First-principles data

Formula, Space group, Method, Mean Nb–neighbor distance (4 nearest neighbors) [Å]
Ca3Nb2O8, "C2/m, monoclinic", DFT-HSE06, 1.840